Compound, Symmetry, Method, Remark, Result
rhombohedral Be3CdS3Se, R3m, PET-MAD-S 1.6+D3(BJ) (machine-learned potential), -, "unit cell volume (hexagonal axes, 24 atoms) 410.1 Å³"
Sc2GeSe4, R-3m, LDA, -, "unit cell volume (hexagonal axes, 21 atoms) 503.4 Å³"
trigonal cesium tin lead iodide (Cs3SnPb2I9), P-3m1, SevenNet-0 (machine-learned potential), -, unit cell volume 772.0 Å³; number of atoms in the cell 15
Ag2CaCl4, C2/m, r2SCAN+D3(BJ), -, unit cell volume (14 atoms) 351.9 Å³; volume per atom 25.14 Å³
orthorhombic lanthanum platinum gallium silicide (LaPtGaSi), Cmcm, BEEF-vdW, -, unit cell volume 336.0 Å³; number of formula units Z 4
monoclinic GeIr4Si3, Pm, PBE, -, unit cell volume (8 atoms) 119.1 Å³
monoclinic C2CaN2S2, Pm, r2SCAN, -, unit cell volume 133.9 Å³; number of formula units Z 1
RbAuI3, C2/m, B3LYP, it relaxed far from the starting structure, unit cell volume (20 atoms) 1009 Å³